Computed values

Bi2CaCdCs2 (P-4m2, no. 115) / r2SCAN+rVV10 / magnitude of CQ(Bi): 597 MHz / highest zero-field quadrupole resonance frequency of the Bi nuclei: 95.8 MHz
KBBF (R-3c, no. 167) / r2SCAN meta-GGA / magnitude of CQ(Be): 0.239 MHz / highest zero-field quadrupole resonance frequency of the Be nuclei: 0.120 MHz / principal EFG component Vzz at the B site: 2.64 ×10²¹ V/m² / quadrupole asymmetry parameter for boron: 0.00 / magnitude of CQ(B): 2.59 MHz / highest zero-field quadrupole resonance frequency of the B nuclei: 1.29 MHz
CPTiV (P-3m1, no. 164) / r2SCAN meta-GGA / magnitude of CQ(V): 0.535 MHz / highest zero-field quadrupole resonance frequency of the V nuclei: 0.115 MHz / principal EFG component Vzz at the P site: -3.66 ×10²¹ V/m² / quadrupole asymmetry parameter for phosphorus: 0.00
As2BaCu2MnO2Sr (I4mm, no. 107) / r2SCAN meta-GGA / magnitude of CQ(Sr): 1.83 MHz / highest zero-field quadrupole resonance frequency of the Sr nuclei: 0.305 MHz / principal EFG component Vzz at the Mn site: 7.39 ×10²¹ V/m² / quadrupole asymmetry parameter for manganese: 0.00 / magnitude of CQ(Mn): 59.0 MHz / highest zero-field quadrupole resonance frequency of the Mn nuclei: 17.7 MHz
NaZr2VF11 (C2/m) / r2SCAN+U / magnitude of CQ(Zr): 27.9 MHz / highest zero-field quadrupole resonance frequency of the Zr nuclei: 7.55 MHz / principal EFG component Vzz at the V site: 0.54 ×10²¹ V/m² / quadrupole asymmetry parameter for vanadium: 0.07 / magnitude of CQ(V): 0.675 MHz / highest zero-field quadrupole resonance frequency of the V nuclei: 0.145 MHz
BaPtSr (P3m1, no. 156) / r2SCAN+rVV10 / magnitude of CQ(Sr): 6.87 MHz / highest zero-field quadrupole resonance frequency of the Sr nuclei: 1.14 MHz
Zr4Cr (I4/m) / r2SCAN meta-GGA / magnitude of CQ(Cr): 1.54 MHz / highest zero-field quadrupole resonance frequency of the Cr nuclei: 0.859 MHz
C20H14O2S2 (C2/c, no. 15) / r2SCAN+rVV10 / magnitude of CQ(S): 28.1 MHz / highest zero-field quadrupole resonance frequency of the S nuclei: 14.6 MHz
Cd2NaRbSb2 (P-3m1, no. 164) / r2SCAN+rVV10 / magnitude of CQ(Na): 0.308 MHz / highest zero-field quadrupole resonance frequency of the Na nuclei: 0.154 MHz / principal EFG component Vzz at the Cd site: 12.3 ×10²¹ V/m² / quadrupole asymmetry parameter for cadmium: 0.00 / principal EFG component Vzz at the Sb site: -13.9 ×10²¹ V/m² / quadrupole asymmetry parameter for antimony: 0.00
KZnCrCl6 (P-31c) / r2SCAN+U+rVV10 / magnitude of CQ(Zn): 1.24 MHz / highest zero-field quadrupole resonance frequency of the Zn nuclei: 0.373 MHz / principal EFG component Vzz at the Cr site: 0.186 ×10²¹ V/m² / quadrupole asymmetry parameter for chromium: 0.00 / magnitude of CQ(Cr): 0.676 MHz / highest zero-field quadrupole resonance frequency of the Cr nuclei: 0.338 MHz
La2Pd2Sr (P4/mbm, no. 127) / r2SCAN meta-GGA / magnitude of CQ(La): 43.1 MHz / highest zero-field quadrupole resonance frequency of the La nuclei: 9.18 MHz / principal EFG component Vzz at the Pd site: -4.96 ×10²¹ V/m² / quadrupole asymmetry parameter for palladium: 0.47 / magnitude of CQ(Pd): 79.1 MHz / highest zero-field quadrupole resonance frequency of the Pd nuclei: 22.8 MHz
KNbO8P2 (P21/c, no. 14) / r2SCAN meta-GGA / magnitude of CQ(Nb): 51.5 MHz / highest zero-field quadrupole resonance frequency of the Nb nuclei: 8.56 MHz
C2GaNb4Zn (P-6m2, no. 187) / r2SCAN meta-GGA / magnitude of CQ(Ga): 57.9 MHz / highest zero-field quadrupole resonance frequency of the Ga nuclei: 28.9 MHz / principal EFG component Vzz at the C site: 0.11 ×10²¹ V/m² / quadrupole asymmetry parameter for carbon: 0.00
C4H6FKN2O6S (P-1, no. 2) / r2SCAN+rVV10 / magnitude of CQ(S): 1.99 MHz / highest zero-field quadrupole resonance frequency of the S nuclei: 1.15 MHz / principal EFG component Vzz at the F site: 29.1 ×10²¹ V/m² / quadrupole asymmetry parameter for fluorine: 0.04
Ag3As4Ba2Mg (P-4m2, no. 115) / r2SCAN meta-GGA / magnitude of CQ(Mg): 0.378 MHz / highest zero-field quadrupole resonance frequency of the Mg nuclei: 0.113 MHz
Al2La2Mg (Cmmm, no. 65) / r2SCAN meta-GGA / magnitude of CQ(Mg): 2.12 MHz / highest zero-field quadrupole resonance frequency of the Mg nuclei: 0.599 MHz / principal EFG component Vzz at the Al site: 1.95 ×10²¹ V/m² / quadrupole asymmetry parameter for aluminum: 0.25 / magnitude of CQ(Al): 6.90 MHz / highest zero-field quadrupole resonance frequency of the Al nuclei: 2.04 MHz
Al2Cl8Zn (C2/m, no. 12) / r2SCAN+rVV10 / magnitude of CQ(Al): 6.33 MHz / highest zero-field quadrupole resonance frequency of the Al nuclei: 1.78 MHz
AlKO8Si3 (P-1, no. 2) / r2SCAN meta-GGA / magnitude of CQ(Al): 2.77 MHz / highest zero-field quadrupole resonance frequency of the Al nuclei: 0.814 MHz
BaMgIn (Imm2) / r2SCAN meta-GGA / magnitude of CQ(In): 138 MHz / highest zero-field quadrupole resonance frequency of the In nuclei: 23.0 MHz
BaCdF6Mg (Imma, no. 74) / r2SCAN meta-GGA / magnitude of CQ(Mg): 5.78 MHz / highest zero-field quadrupole resonance frequency of the Mg nuclei: 1.69 MHz / principal EFG component Vzz at the Cd site: -6.01 ×10²¹ V/m² / quadrupole asymmetry parameter for cadmium: 0.45
BaIrMnO6 (P312, no. 149) / r2SCAN+U / magnitude of CQ(Mn): 10.7 MHz / highest zero-field quadrupole resonance frequency of the Mn nuclei: 3.22 MHz / principal EFG component Vzz at the O site: 5.61 ×10²¹ V/m² / quadrupole asymmetry parameter for oxygen: 0.89 / magnitude of CQ(O): 3.47 MHz / highest zero-field quadrupole resonance frequency of the O nuclei: 0.935 MHz
RbNaPbCl6 (P312) / r2SCAN+rVV10 / magnitude of CQ(Na): 0.588 MHz / highest zero-field quadrupole resonance frequency of the Na nuclei: 0.294 MHz / principal EFG component Vzz at the Pb site: -0.92 ×10²¹ V/m² / quadrupole asymmetry parameter for lead: 0.00 / principal EFG component Vzz at the Cl site: 19.0 ×10²¹ V/m² / quadrupole asymmetry parameter for chlorine: 0.12
CrGa2O8Pu (Cmmm, no. 65) / r2SCAN+U / magnitude of CQ(Cr): 22.7 MHz / highest zero-field quadrupole resonance frequency of the Cr nuclei: 13.1 MHz
CuMg2Sc (Cmcm, no. 63) / r2SCAN meta-GGA / magnitude of CQ(Mg): 4.15 MHz / highest zero-field quadrupole resonance frequency of the Mg nuclei: 1.22 MHz / principal EFG component Vzz at the Cu site: 3.06 ×10²¹ V/m² / quadrupole asymmetry parameter for copper: 0.36 / magnitude of CQ(Cu): 16.3 MHz / highest zero-field quadrupole resonance frequency of the Cu nuclei: 8.30 MHz